Within r²SCAN+rVV10 with HSE06 band edges, monoclinic lead sesquioxide (100) grown on monoclinic bismuth scandate (010) is found to have a valence offset (film less substrate) of 0.63 eV and a conduction offset (film less substrate) of -0.97 eV.

orthorhombic BaCu2Se2 (100) grown on rhombohedral indium monoselenide (0001), coincidence cell 2 was studied in r²SCAN+rVV10 with HSE06 band edges, where its valence offset (film less substrate) equals 0.423 eV and its conduction offset (film less substrate) equals 0.988 eV.

Within r²SCAN+rVV10 with HSE06 band edges, hexagonal aluminum nitride (11-20) grown on trigonal silicon nitride (10-10) is found to have a valence offset (film less substrate) of -0.795 eV and a conduction offset (film less substrate) of -1.29 eV.

scheelite-type CaZnF4 (001) grown on pyrochlore lanthanum stannate (100) was studied in r²SCAN+rVV10 with HSE06 band edges, where its valence offset (film less substrate) equals -1.01 eV and its conduction offset (film less substrate) equals 2.37 eV.

Within r²SCAN+rVV10 with HSE06 band edges, cubic lead sulfide (100) grown on cubic cadmium telluride (100) is found to have a valence offset (film less substrate) of 0.115 eV and a conduction offset (film less substrate) of -0.733 eV.

silica (100) [P4_12_12] grown on rhombohedral boron (11-20), coincidence cell 4 was studied in r²SCAN+rVV10 with HSE06 band edges, where its valence offset (film less substrate) equals -5.79 eV and its conduction offset (film less substrate) equals -0.285 eV.

Fd-3m MgAl2O4(111) on P-6c2 BaTiSi3O9(11-20) was studied in r²SCAN+rVV10 with HSE06 band edges, where its valence offset (film less substrate) equals 1.28 eV and its conduction offset (film less substrate) equals 3.48 eV.

hexagonal molybdenum disulfide (0001) grown on tetragonal copper indium sulfide (101) was studied in r²SCAN+rVV10 with HSE06 band edges, where its valence offset (film less substrate) equals 0.00 eV and its conduction offset (film less substrate) equals 0.26 eV.

cubic cadmium telluride (110) grown on fergusonite gadolinium niobate (110) was studied in r²SCAN+rVV10 with HSE06 band edges (remark: 4f levels left out), where its valence offset (film less substrate) equals 2.02 eV and its conduction offset (film less substrate) equals -1.88 eV.

Within r²SCAN+rVV10 with dielectric-dependent hybrid r²SCAN band edges, tetragonal zinc tin phosphide (100) grown on tetragonal AlGaAs2 (001) [zincblende (100)], coincidence cell 2 (remark: not checked against measurements) is found to have a valence offset (film less substrate) of 0.00 eV and a conduction offset (film less substrate) of -0.08 eV.

Within r²SCAN+rVV10, tetragonal Si3Ge (112) [diamond structure (110)] grown on tetragonal AlInP2 (112) [zincblende (110)] (remark: not checked against measurements) is found to have a valence offset (film less substrate) of 0.66 eV and a conduction offset (film less substrate) of -0.69 eV.

Within r²SCAN+rVV10 with HSE06 band edges, cubic copper(I) chloride (110) grown on tetragonal copper indium sulfide (110) (remark: this method missed its lab check) is found to have a valence offset (film less substrate) of 0.01 eV and a conduction offset (film less substrate) of 1.18 eV.

R-3m RbLaSe2(10-14) on I4/mmm SnF4(001) was studied in r²SCAN+rVV10 with HSE06 band edges, where its valence offset (film less substrate) equals 5.39 eV and its conduction offset (film less substrate) equals 2.71 eV.

Within r²SCAN+rVV10 with HSE06 band edges, cubic barium telluride (100) grown on monoclinic magnesium metavanadate (10-1) is found to have a valence offset (film less substrate) of 3.38 eV and a conduction offset (film less substrate) of 1.45 eV.

tetragonal magnesium fluoride (110) grown on tetragonal SrAu2O4 (112) was studied in r²SCAN+rVV10 with HSE06 band edges, where its valence offset (film less substrate) equals -3.34 eV and its conduction offset (film less substrate) equals 3.16 eV.

Within r²SCAN+rVV10 with HSE06 band edges, Pmc21 AlGaN2(100) [wurtzite (11-20)] on P21/c TaON(100) is found to have a valence offset (film less substrate) of -0.683 eV and a conduction offset (film less substrate) of 0.629 eV.

Within r²SCAN+rVV10 with HSE06 band edges, orthorhombic AlInN2 (100) [wurtzite (11-20)] grown on cubic lead sulfide (110) is found to have a valence offset (film less substrate) of -1.46 eV.

Within r²SCAN+rVV10 with HSE06 band edges, hexagonal boron nitride (0001) grown on hexagonal cadmium selenide (0001)A is found to have a valence offset (film less substrate) of -0.560 eV and a conduction offset (film less substrate) of 3.50 eV.

Within r²SCAN+rVV10 with HSE06 band edges, trigonal silica (01-11) grown on orthorhombic Si2CN4 (100) is found to have a valence offset (film less substrate) of -1.99 eV and a conduction offset (film less substrate) of 0.105 eV.

tetragonal BaAu2O4 (112) grown on cubic cadmium telluride (110) was studied in r²SCAN+rVV10 with HSE06 band edges, where its valence offset (film less substrate) equals -1.74 eV and its conduction offset (film less substrate) equals -0.0241 eV.

Within r²SCAN+rVV10 with HSE06 band edges, hexagonal molybdenum ditelluride (0001) grown on tetragonal platinum(II) sulfide (110), coincidence cell 3 is found to have a valence offset (film less substrate) of 0.202 eV and a conduction offset (film less substrate) of -0.156 eV.

Fm-3m BaF2(111) on P-421m BaSe3(100) was studied in r²SCAN+rVV10 with HSE06 band edges, where its valence offset (film less substrate) equals -4.26 eV and its conduction offset (film less substrate) equals 2.71 eV.

rutile cobalt(II) fluoride (100) grown on hexagonal lithium peroxide (10-12) was studied in r²SCAN+rVV10 with HSE06 band edges, where its valence offset (film less substrate) equals 0.18 eV and its conduction offset (film less substrate) equals 0.79 eV.

F-43m CuI(111)A on R-3 Zn2SiO4(21-31) was studied in r²SCAN+rVV10 with HSE06 band edges, where its valence offset (film less substrate) equals 2.70 eV and its conduction offset (film less substrate) equals 0.402 eV.

Within r²SCAN+rVV10 with HSE06 band edges, cubic zinc sulfide (110) grown on orthorhombic platinum dioxide (010), coincidence cell 2 is found to have a valence offset (film less substrate) of -0.463 eV and a conduction offset (film less substrate) of 0.828 eV.

Within r²SCAN+rVV10 with HSE06 band edges, P-AuBr (001) grown on anti-Ruddlesden-Popper Ca4P2O (001) is found to have a valence offset (film less substrate) of -0.34 eV and a conduction offset (film less substrate) of 0.13 eV.

Within r²SCAN+rVV10 with HSE06 band edges, trigonal thulium oxysulfide (0001) grown on orthorhombic molybdenum trioxide (100) (remark: 4f levels left out) is found to have a valence offset (film less substrate) of 2.74 eV and a conduction offset (film less substrate) of 3.67 eV.

Within r²SCAN+rVV10 with HSE06 band edges, tetragonal copper indium sulfide (110) grown on zinc-blende beryllium telluride (110) is found to have a valence offset (film less substrate) of -0.42 eV.

cubic indium phosphide (111)B grown on cubic aluminum arsenide (111)A, coincidence cell 3 was studied in r²SCAN+rVV10 with HSE06 band edges (remark: not checked against measurements), where its valence offset (film less substrate) equals 0.13 eV and its conduction offset (film less substrate) equals -0.47 eV.

trigonal barium antimonate (11-20) grown on tetragonal lutetium phosphate (110) was studied in r²SCAN+rVV10 with HSE06 band edges, where its valence offset (film less substrate) equals -0.963 eV and its conduction offset (film less substrate) equals -4.39 eV.

F-43m ZnSe(110) on Pnma Sb2Se3(100) was studied in r²SCAN+rVV10 with HSE06 band edges, where its valence offset (film less substrate) equals 0.125 eV and its conduction offset (film less substrate) equals 1.13 eV.

Within r²SCAN+rVV10 with HSE06 band edges, tetragonal Rb2HgO2 (001) grown on cubic germanium telluride (100) is found to have a valence offset (film less substrate) of -0.527 eV and a conduction offset (film less substrate) of 2.58 eV.